Computed values

At the DFT (r2SCAN) level, MoSi2 (Cmcm) shows a softest optical mode frequency at q = 0 (negative if unstable) of 149.4 cm^-1. According to DFT (r2SCAN), VPSe (Immm) (remark: doubtful) has a softest optical mode frequency at q = 0 (negative if unstable) of 154.9 cm^-1. At the Stillinger-Weber (force field) level, Zn5S2Se2Te (R3m) (+3% biaxial strain in the (10-10) plane, other dimensions held) shows a softest optical mode frequency at q = 0 (negative if unstable) of 46.00 cm^-1. According to DFT (r2SCAN), Ta2Al (P63/mmc) has a softest optical mode frequency at q = 0 (negative if unstable) of 33.31 cm^-1.